According to DFT-r2SCAN, TiNb2Mo6 in P-1 has a unit cell volume of 144.9 Å³, a number of atoms in the cell of 9 and a volume per atom of 16.09 Å³. At the DFT-PBE level, HfSnS4 in Cmmm shows a unit cell volume (12 atoms) of 281.8 Å³. At the PET-OMat-S (machine-learned potential) level, La2Ag3Cu in Cm shows a unit cell volume of 282.7 Å³ and a number of atoms in the cell of 12. At the r2SCAN+rVV10 level, zircon-type ScPO4 in I41/amd shows a unit cell volume (Z = 4) of 249.6 Å³. At the PET-MAD-S 1.6 (machine-learned potential) level, Ti2SnN in P63/mmc shows a unit cell volume (Z = 2) of 115.5 Å³. According to DFT-HSE06, HfRuSi in P-6m2 has a unit cell volume of 47.59 Å³ and a number of atoms in the cell of 3. According to SevenNet-l3i5 (machine-learned potential), lanthanum oxytelluride in P-3m1 has a unit cell volume (Z = 1) of 114.2 Å³. According to DFT-r2SCAN, Ta4Re4C in P4/mmm has a unit cell volume (9 atoms) of 136.1 Å³. At the GFN1-xTB (tight binding) level, Ge11C3 in Cm shows a unit cell volume of 528.7 Å³, a number of formula units Z of 2 and a volume per atom of 18.88 Å³. At the DFT-r2SCAN level, calcium metatantalate in P-31m shows a unit cell volume (9 atoms) of 120.3 Å³. According to PET-OMat-S (machine-learned potential), Ta4GaGe in I422 has a unit cell volume of 204.6 Å³ and a number of atoms in the cell of 12. At the DFT-PBE level, SiO2 in Fd-3m shows a unit cell volume (Z = 8) of 414.4 Å³. At the DFT-HSE06 level, La2Ir3Hg in R-3m shows a unit cell volume (hexagonal axes, 18 atoms) of 360.0 Å³. At the DFT-PBEsol level, Cd4TeSeS2 in Cm shows a unit cell volume of 445.2 Å³ and a number of formula units Z of 2. According to DFT-PBEsol, Hg5ZnS2Te4 in P3m1 has a unit cell volume (12 atoms) of 362.3 Å³. At the r2SCAN+SOC level, Ti2NbGeSi5 in C2 shows a unit cell volume (Z = 2) of 260.4 Å³ and a volume per atom of 14.47 Å³. At the PET-OMat-S (machine-learned potential) level, In3Al2Sb5 in Imm2 shows a unit cell volume of 676.3 Å³ and a number of atoms in the cell of 20. According to WC, Fe2Al3Ga in C2 has a unit cell volume (12 atoms) of 152.6 Å³ and a volume per atom of 12.72 Å³. At the DFT-r2SCAN level, Fe3NiSi4 in R3 shows a unit cell volume (hexagonal axes) of 259.4 Å³, a number of formula units Z of 3 and a volume per atom of 10.81 Å³. At the DFT-HSE06 level, Mg4TeS3 in Cm shows a unit cell volume of 402.1 Å³ and a number of formula units Z of 2. At the MACE-MPA-0 (machine-learned potential) level, CdHgS2 in Pmc21 shows a unit cell volume (8 atoms) of 213.7 Å³. At the r2SCAN+rVV10 level, RbTlIn2Se4 in P4/nbm shows a unit cell volume of 459.8 Å³ and a number of atoms in the cell of 16. According to DFT-PBEsol, Ga4SiO4 in I-4 has a unit cell volume of 279.9 Å³, a number of formula units Z of 2 and a volume per atom of 15.55 Å³. According to r2SCAN+D3(BJ)-ATM, InAl3As4 in Pmm2 has a unit cell volume of 190.9 Å³ and a number of formula units Z of 1.